Computed values

Au4CaSrZn2 (R-3m, rhombohedral) | DFT (r2SCAN) | avg. Bader vol. (Sr): 19.7 Å3 | avg. Bader vol. (Ca): 14.2 Å3 | avg. Bader vol. (Au): 28.3 Å3 | avg. Bader vol. (Zn): 15.9 Å3
CaMnNiAs2 (I-4m2) | DFT (r2SCAN) | avg. Bader vol. (Ca): 14.0 Å3 | avg. Bader vol. (Mn): 12.4 Å3 | avg. Bader vol. (Ni): 14.3 Å3 | avg. Bader vol. (As): 24.8 Å3
Ti6Rh7Al16 (Fm-3m) | DFT (r2SCAN) | avg. Bader vol. (Ti): 12.5 Å3 | avg. Bader vol. (Rh): 32.7 Å3 | avg. Bader vol. (Al): 8.3 Å3
O8P2PuRa (C2/c, monoclinic) | r²SCAN+U | avg. Bader vol. (Ra): 26.9 Å3 | avg. Bader vol. (Pu): 15.2 Å3 | avg. Bader vol. (P): 2.7 Å3 | avg. Bader vol. (O): 14.2 Å3